First-principles data

Compound & Space group & Method & Remark & Result \\
\hline
Sr3Cd2As4 & C2/m & r2SCAN+rVV10 & the crystal is unstable & negative of the reaction energy for O$_{2}$ uptake 7.78 eV per molecule \\
CsCd2Se3 & P1 & r2SCAN+rVV10 & the crystal is unstable & negative of the reaction energy for O$_{2}$ uptake 3.48 eV per molecule \\
CdAs$_{2}$ & I4$_{1}$22, no. 98 & r2SCAN+rVV10 & - & negative of the reaction energy for O$_{2}$ uptake 4.68 eV per molecule; O$_{2}$ mass uptake (step 1) 12.2 % \\